Task: estimate the CAM-B3LYP result for Cu2ZnSnS2Se2 (space group Fmm2, No. 42).
Answer: conventional cell volume 703.4 Å³, number of formula units Z 4 and volume per atom 21.98 Å³